ScAlN2 (Pmc21), antisite aluminum on the nitrogen sublattice, site 2a at 0 0.18 0.56, in the growth that favours it most
functional: r²SCAN with HSE06 band edges
remark: further charges may be stable
energy of defect formation with the Fermi level at the gap centre: 3.01 eV

CsTeSe3 (P21/c), selenium vacancy defect, site 4e at 0.35 0.01 0.71, in the growth that favours it most
functional: r²SCAN+rVV10 with HSE06 band edges
remark: further charges may be stable
energy of defect formation with the Fermi level at the gap centre: 0.50 eV